Task: estimate the DFT-HSE06 result for rhombohedral Mg4NiAu2 (space group R-3m, no. 166).
Answer: calculated band gap 0.00 eV

Task: estimate the r2SCAN+U result for monoclinic Cs3Pu(PO4)2 (space group C2/m, no. 12).
Answer: calculated band gap 2.10 eV

Q: What does DFT-HSE06 give for trigonal Cd4Pb2SSe5 (space group P3m1, no. 156)?
A: The calculated band gap is 1.50 eV.

Task: estimate the DFT-HSE06 result for tetragonal Sr2ZnF6 (space group I4/mmm, no. 139).
Answer: calculated band gap 6.61 eV